DFT results

DFT-r2SCAN gives ZrC on InP(110) an interfacial energy of 0.384 J/m^2. DFT-r2SCAN predicts that NiSi2 on InP(001) has an interfacial energy of 0.99 J/m^2. DFT-r2SCAN gives gallium arsenide (110) with a V3Ge overlayer an interfacial energy of 1.01 J/m^2. DFT-r2SCAN gives Re on O-terminated diamond(110) an interfacial energy of 0.86 J/m^2. DFT-r2SCAN gives ZrCr2 on F-terminated diamond(001) an interfacial energy of -1.59 J/m^2. DFT-r2SCAN predicts that Ni2Si on InAlP2(001) has an interfacial energy of 1.33 J/m^2. DFT-r2SCAN gives AlGaAs2(001) with a Pt7Cu overlayer an interfacial energy of -0.69 J/m^2. DFT-r2SCAN gives AlGaAs2(001) with a niobium monoxide overlayer an interfacial energy of -0.74 J/m^2. DFT-r2SCAN gives silicon(111) with a RuGa overlayer an interfacial energy of 0.02 J/m^2. DFT-r2SCAN predicts that ZrNi3 on GaAs(001) has an interfacial energy of 0.79 J/m^2. DFT-r2SCAN gives WGe2 on Ga2AsSb(110) an interfacial energy of 1.14 J/m^2. DFT-r2SCAN gives silicon(001) with a rhenium overlayer an interfacial energy of 1.12 J/m^2.